| Formula | Space group | experiment | Method | Result |
|---|---|---|---|---|
| CuAu | Imma | CuAu (CuAu I, P4/mmm): formation enthalpy = -17.9 kJ/mol (298 K); CuAu (tetra-auricupride, P4/mmm): density = 15.03 g/cm³ | r²SCAN | energy above hull 0.0 meV/atom; cohesive energy 3.71 eV/atom; states at Fermi level 0.26 per eV per atom; unenhanced Sommerfeld coefficient 1.22 mJ/(mol K²); density 14.87 g/cm³; formation energy with spin-orbit coupling -0.066 eV/atom |
| Ti4FeNi | F-43m | - | r²SCAN | energy above hull 8 meV/atom; cohesive energy 4.88 eV/atom; states at Fermi level 0.55 per eV per atom; unenhanced Sommerfeld coefficient 7.74 mJ/(mol K²); density 5.63 g/cm³ |
| MnPd₂Cu | P4/mmm, No. 123 | - | r²SCAN | energy above hull 0.0 meV/atom; cohesive energy 4.20 eV/atom; states at Fermi level 0.27 per eV per atom; unenhanced Sommerfeld coefficient 2.52 mJ/(mol K²); density 9.82 g/cm³ |
| Zr₃B₄ | Immm, No. 71 | - | r²SCAN | energy above hull 38 meV/atom; cohesive energy 6.85 eV/atom; states at Fermi level 0.41 per eV per atom; unenhanced Sommerfeld coefficient 6.79 mJ/(mol K²); density 6.20 g/cm³ |
| YScNiIr | F-43m, No. 216 | - | r²SCAN | energy above hull 72 meV/atom; cohesive energy 5.67 eV/atom; states at Fermi level 0.52 per eV per atom; unenhanced Sommerfeld coefficient 4.92 mJ/(mol K²); density 8.93 g/cm³; formation energy with spin-orbit coupling -0.673 eV/atom |
| TlAg₃Br₂Cl₆ | C2/m, No. 12 | - | r2SCAN+rVV10 | energy above hull 19 meV/atom; cohesive energy 2.53 eV/atom; states at Fermi level 0.15 per eV per atom; unenhanced Sommerfeld coefficient 4.2 mJ/(mol K²); density 5.05 g/cm³; formation energy with spin-orbit coupling -0.634 eV/atom |
| TiCu₂Zn | F-43m, No. 216 | - | r²SCAN | energy above hull 60 meV/atom; cohesive energy 3.62 eV/atom; states at Fermi level 0.44 per eV per atom; unenhanced Sommerfeld coefficient 4.16 mJ/(mol K²); density 7.64 g/cm³ |
| ThTcCl | R-3m, No. 166 | - | r2SCAN+rVV10 | energy above hull 0.0 meV/atom; cohesive energy 5.94 eV/atom; states at Fermi level 0.64 per eV per atom; unenhanced Sommerfeld coefficient 4.56 mJ/(mol K²); density 7.85 g/cm³; formation energy with spin-orbit coupling -1.163 eV/atom |